Ca₄Au₂AsP (#10)
functional: HSE06
unit cell volume: 222.4 Å³
number of formula units Z: 1